Simulation summary

RuRhSn₄ in I422; LDA (remark: doubtful: it includes the strain energy of another functional's geometry); ΔH_mix relative to RuSn₂ (I4/mcm) and RhSn₂ (I4/mcm) -6.158 meV atom⁻¹